Calculated properties

TmH2 (Fm-3m) by DFT (r2SCAN) -> ε2^inter(3 eV) 7.1, ε2^inter(5 eV) 4.4